Simulation summary

| Formula | Space group | Theory | Result |
|---|---|---|---|
| Pb₂SnGeF₈ | P4mm | rVV10 | conventional cell volume 189.2 Å³; number of atoms in the cell 12 |
| MgCN2 | I-42d | r²SCAN+rVV10 | cell volume V (32 atoms) 432.0 Å³ |
| IrO2 | P42/mnm | DFT-PBEsol | volume of the conventional unit cell 63.05 Å³; number of formula units Z 2 |
| wolframite-type ferric niobate | - | r²SCAN+U | cell volume V 131.0 Å³; number of atoms in the cell 12; volume per atom 10.92 Å³ |
| ZrCoGe₂ | P4/nmm | DFT (LDA) | unit cell volume (8 atoms) 123.1 Å³ |
| TiSi₂C₃ | P3m1 | MACE-MPA-0 (machine-learned potential) | unit cell volume 63.20 Å³; number of atoms in the cell 6; volume per atom 10.53 Å³ |
| La₈GeSe₄S₃ | R-3m | r²SCAN+rVV10 | unit cell volume (hexagonal axes, 48 atoms) 1317 Å³ |
| CaPdO₂ | P4/mmm | r²SCAN+rVV10 | volume of the conventional unit cell 50.00 Å³; number of atoms in the cell 4 |